Simulation summary

## Bi8TeSe5 (space group P2/m)
PBE+D3(BJ) results
unit cell volume (14 atoms): 426.7 Å³

## Pt4RhCo (space group Cmmm)
MACE-MPA-0 (machine-learned potential) results
conventional cell volume (Z = 2): 177.2 Å³

## Ag2Mg9Ba (space group I4_1/amd)
r2SCAN results
unit cell volume (Z = 4): 1152 Å³

## AlCuBr4 (space group C2)
r2SCAN results
cell volume V (12 atoms): 353.8 Å³